Calculated properties

Compound, Symmetry, Case, Theory, Result
MgHf2B6, #191, on the lattice of MgTi2B6, r2SCAN, calculated band gap 0.0 eV
LiGaS2, Pna21, -, HSE06, electronic permittivity 4.42; refractive index 2.10; birefringence 0.039; reflectance below the gap 0.126; electronic polarisability 10.2 Å³ per formula unit
potassium hypophosphite (KH2PO2), #15, -, r²SCAN+rVV10, density 2.14 g/cm³; energy above competing phases 38 meV/atom; cohesive energy 3.94 eV/atom
Eu3CmV4O16, #21, -, r2SCAN, net moment 25 μB per formula unit; magnetisation 0.87 T
Cs2KLa3Te3Se3, #1, -, PET-MAD-S 1.6 (machine-learned potential), transverse speed of sound in a polycrystal 1.885 km/s; elastic Debye temperature 184.7 K
HgZnSSe, #6, -, HSE06, shortest distance between two atoms 2.356 Å
SrRh2Ga2, I4/mmm, -, r2SCAN, field gradient Vzz (Ga) 2.75 ×10²¹ V/m²; field gradient's asymmetry (Ga) 0.00; quadrupole coupling size (Ga) 11.4 MHz; highest NQR line (Ga) 5.68 MHz
Tl2BaTiF8, P2/m, -, r²SCAN with spin–orbit coupling, valence spin splitting 0.00 meV; valence spin splitting coefficient α 0.00 eV Å; conduction spin splitting 0.00 meV; conduction spin splitting coefficient α 0.00 eV Å